formula  symmetry  case  theory  result
TaWN  P3m1  -  DFT (r2SCAN)  bulk modulus B 317 GPa
Cu2MoSe4  I-42m  -  r2SCAN+rVV10  largest principal effective mass of holes 1.257 m₀; VB1–VB2 splitting at the VBM 0.07 eV; average in-plane m<sub>h</sub>* 0.85 m₀
rock-salt LaP  Fm-3m  -1.5% uniaxial strain along [001]  DFT (r2SCAN)  total energy per atom referenced to zero strain 3.336 meV/atom; stress along the uniaxial loading direction (positive for tension) -2.598 GPa
Ba3CdP2O  P4/mmm  -  HSE06@PBE  computed E<sub>g</sub>^dir 1.255 eV
MgNb<sub>2</sub>B<sub>5</sub>  R-3m, no. 166  -  DFT (r2SCAN)  total magnetic moment per atom 0.00 μB/atom
LiCuZrI6  P3  -  r2SCAN+D4  conduction-band density of states effective mass 7.54 m₀; minimum interband spacing to the next-higher band over near-edge electron states 0.06 eV; electron effective mass in the lightest direction 1.61 m₀; heaviest principal electron mass 14.39 m₀; energy of the next band above the CBM at the same k-point, relative to the CBM 0.28 eV; hole density-of-states effective mass 3.60 m₀
ordered Na<sub>2.5</sub>Li<sub>0.5</sub>Bi  Pmm2, no. 25  temperature: 300  PET-OMAD, anharmonic (SCPH), at 300 K (on a structure that the potential relaxed and DFT didn't)  V(300 K) from SCPH with an ML potential 27.95 Å³/atom
Re3N  R3m  -  DFT (r2SCAN)  V/N 12.2 Å³/atom